Calculated properties

When Co$_2$LiSe$_2$ (P4mm) is calculated with r2SCAN meta-GGA, the density ρ is 5.23 g/cm^3, the E$_{coh}$ is 3.72 eV/atom and the DOS at E$_F$ is 0.566 per eV per atom. In the lab, CoF3 (R-3c) shows an ordered moment of 4.4 μB (for Co, 4.2 K). We ran r2SCAN+U on CoF$_3$ (cobalt trifluoride) (C2/m) and found that its site magnetic moment (max.) is 3.15 μ_B, its saturation magnetization is 0.00 T and its energy change from FM to the most stable non-FM ordering is -158 meV per magnetic atom.